DFT results

TiTaN in P3m1
functional: r2SCAN meta-GGA
cell volume: 38.31 Å³
number of atoms in the cell: 3
volume per atom: 12.77 Å³

Ag2Ni3Sn2 in C2/m
functional: rSCAN
cell volume: 238.1 Å³
number of formula units Z: 2

CdMnTe2 in #8
functional: DFT (PBEsol)
cell volume: 251.5 Å³
number of atoms in the cell: 8

TaNb2N3 in R32
functional: r2SCAN meta-GGA
cell volume (hexagonal axes): 195.2 Å³
number of formula units Z: 3